First-principles data

We ran r2SCAN on trigonal Zr2N (space group P-3m1) (remark: metallic, and in good metals electrons carry most of the heat) and found that its Pugh's ductility index (B/G) is 2.20, its longitudinal speed of sound is 6.20 km/s, its shear sound velocity is 3.30 km/s, its average elastic wave velocity vm is 3.69 km/s, its Debye temperature θD is 433 K and its lower limit of lattice thermal conductivity is 1.1 W/(m·K).
We ran r2SCAN+U on CuZnCoF6 (space group C2/c) and found that its Pugh's ductility index (B/G) is 2.73, its longitudinal speed of sound is 5.23 km/s, its shear sound velocity is 2.60 km/s, its average elastic wave velocity vm is 2.91 km/s, its Debye temperature θD is 385 K and its lower limit of lattice thermal conductivity is 1.1 W/(m·K).
We ran r2SCAN on monoclinic YMn4B4 (space group P2/c) (remark: metallic, and in good metals electrons carry most of the heat) and found that its Pugh's ductility index (B/G) is 1.30, its longitudinal speed of sound is 7.37 km/s, its shear sound velocity is 4.54 km/s, its average elastic wave velocity vm is 5.01 km/s, its Debye temperature θD is 671 K and its lower limit of lattice thermal conductivity is 1.9 W/(m·K).
We ran r2SCAN on Zr3NiRh2 (space group Cmmm) (remark: metallic, and in good metals electrons carry most of the heat) and found that its Pugh's ductility index (B/G) is 6.16, its longitudinal speed of sound is 4.82 km/s, its shear sound velocity is 1.76 km/s, its average elastic wave velocity vm is 2.00 km/s, its Debye temperature θD is 230 K and its lower limit of lattice thermal conductivity is 0.70 W/(m·K).
When L12 U3Si is calculated with r2SCAN (remark: metallic, and in good metals electrons carry most of the heat), the Pugh's ductility index (B/G) is 1.79, the longitudinal speed of sound is 3.90 km/s, the shear sound velocity is 2.21 km/s, the average elastic wave velocity vm is 2.45 km/s, the Debye temperature θD is 273 K and the lower limit of lattice thermal conductivity is 0.65 W/(m·K).
When orthorhombic Ca6RuN5 (space group Cmcm) is calculated with r2SCAN, the Pugh's ductility index (B/G) is 3.33, the longitudinal speed of sound is 5.93 km/s, the shear sound velocity is 2.75 km/s, the average elastic wave velocity vm is 3.09 km/s, the Debye temperature θD is 355 K and the lower limit of lattice thermal conductivity is 0.94 W/(m·K).
We ran r2SCAN on cubic Cu6NiGeS8 (space group F-43m) (remark: metallic, and in good metals electrons carry most of the heat) and found that its Pugh's ductility index (B/G) is 3.17, its longitudinal speed of sound is 5.18 km/s, its shear sound velocity is 2.44 km/s, its average elastic wave velocity vm is 2.75 km/s, its Debye temperature θD is 315 K and its lower limit of lattice thermal conductivity is 0.83 W/(m·K).
When tetragonal Ca2Ag4Ga3Al (space group P-4m2) is calculated with r2SCAN (remark: metallic, and in good metals electrons carry most of the heat), the Pugh's ductility index (B/G) is 3.35, the longitudinal speed of sound is 4.00 km/s, the shear sound velocity is 1.85 km/s, the average elastic wave velocity vm is 2.08 km/s, the Debye temperature θD is 227 K and the lower limit of lattice thermal conductivity is 0.57 W/(m·K).
When tetragonal AgZnTe2 (space group I-42d) is calculated with r2SCAN+rVV10 (remark: metallic, and in good metals electrons carry most of the heat), the Pugh's ductility index (B/G) is 10.4, the longitudinal speed of sound is 3.05 km/s, the shear sound velocity is 0.89 km/s, the average elastic wave velocity vm is 1.01 km/s, the Debye temperature θD is 98 K and the lower limit of lattice thermal conductivity is 0.28 W/(m·K).
We ran r2SCAN on tetragonal La6ZnIn (space group I4/mmm) (remark: metallic, and in good metals electrons carry most of the heat) and found that its Pugh's ductility index (B/G) is 1.80, its longitudinal speed of sound is 3.08 km/s, its shear sound velocity is 1.74 km/s, its average elastic wave velocity vm is 1.94 km/s, its Debye temperature θD is 178 K and its lower limit of lattice thermal conductivity is 0.35 W/(m·K).
When monoclinic Y4AuSe2S (space group P2/m) is calculated with r2SCAN (remark: metallic, and in good metals electrons carry most of the heat), the Pugh's ductility index (B/G) is 1.98, the longitudinal speed of sound is 4.45 km/s, the shear sound velocity is 2.45 km/s, the average elastic wave velocity vm is 2.73 km/s, the Debye temperature θD is 281 K and the lower limit of lattice thermal conductivity is 0.63 W/(m·K).
When Cu3TiO4 (space group P2/m) is calculated with r2SCAN+U, the Pugh's ductility index (B/G) is 3.41, the longitudinal speed of sound is 6.05 km/s, the shear sound velocity is 2.78 km/s, the average elastic wave velocity vm is 3.13 km/s, the Debye temperature θD is 414 K and the lower limit of lattice thermal conductivity is 1.3 W/(m·K).